| Formula | Symmetry | Case | experimental value | Functional | Remark | Result |
|---|---|---|---|---|---|---|
| amorphous O66.67Hf33.33 | - | V_Hf, mean across sites | - | HSE06 | this method missed its lab check; a learned potential made the glass; only 2 of 6 sites gave a value | vertical level above valence band (charge -4 to -3) 0.58 eV; vertical level below conduction band (charge -4 to -3) 4.95 eV |
| ErUTe4 | Imm2, No. 44 | (011) surface plane | - | r²SCAN | on the second side of (011), O next to U, H to Te and U | energy of H2O's fragments side by side in r2SCAN -0.09 eV |
| LiNO3 | R-3c, No. 167 | - | bulk modulus 40 GPa | r²SCAN | - | bulk modulus 46 GPa |
| GeC | P3m1, No. 156 | under 10 GPa | - | PET-OMat-S (machine-learned potential) | - | lowest optical phonon at the zone centre (negative if imaginary) 100.6 cm⁻¹ |
| Dy3NiAlS7 | P63, No. 173 | absolute temperature 600 K | - | r²SCAN | - | lattice thermal conductivity within one 100 nm grain (a) 0.73 W/(m K); lattice thermal conductivity within one 100 nm grain (b) 0.73 W/(m K); lattice thermal conductivity within one 100 nm grain (c) 1.0 W/(m K) |
| Ba2PtSb3 | Fmmm, No. 69 | - | - | r2SCAN+rVV10 | - | plasma frequency 2.65 eV; rms Fermi velocity 4.41 ×10⁵ m/s; resistivity times mean free path 35.1 ×10⁻¹⁶ Ω m²; lowest plasma frequency 1.19 eV; highest plasma frequency 3.86 eV; resistivity times mean free path along best axis 19.4 ×10⁻¹⁶ Ω m² |
| TmBe13 | Fm-3c, No. 226 | - | - | r²SCAN | - | mean Bader charge (Tm) 1.55 e; mean Bader charge (Be) -0.12 e |
| AgPt5Se8 | F-43m | - | - | r²SCAN | - | density 9.46 g/cm³; energy above competing phases 85 meV/atom; cohesive energy 4.01 eV/atom; states at Fermi level 0.38 per eV per atom |
| Ca3Pt2Au | P4/mmm, No. 123 | - | - | PBEsol | - | lowest optical phonon at the zone centre (negative if imaginary) 55.00 cm⁻¹ |
| MoSe4I | P-1, No. 2 | - | - | r2SCAN+rVV10 | - | electrons per atom (filled shells, Mo 4d) 5.1; electrons per atom (filled shells, Se 4p) 4.0; band centre from the valence band top (filled shells, Se 4p) -3.29 eV; electrons per atom (filled shells, I 5p) 5.3; band centre from the valence band top (filled shells, I 5p) -1.18 eV |
| CeSnBr6 | C2/m, No. 12 | - | - | r2SCAN+rVV10 | - | energy above hull 99 meV/atom; cohesive energy 3.47 eV/atom; density 4.40 g/cm³; formation energy with spin-orbit coupling -1.380 eV/atom |
| LaIrO3 | Pnma, No. 62 | (011) surface plane | - | r²SCAN | may be polar | surface energy 1.57 J/m² |
| CsRbNpCl6 | P-31c | - | - | r2SCAN+U | - | magnetisation 0.10 T |
| Sr3Mg3Ga2 | Pnma, No. 62 | - | - | r²SCAN | - | energy above hull 61 meV/atom; cohesive energy 2.28 eV/atom; density 3.26 g/cm³ |
| Pt2CuAl | P4/mmm, No. 123 | - | - | r²SCAN | - | absorption of a small sphere in water (400 to 700 nm) 15 μm²/μm³; absorption of a small sphere in water (700 to 1350 nm) 3.4 μm²/μm³ |
| Mg2BeCd2HgSe6 | Pm | - | - | LDA | - | computed band gap 0.89 eV |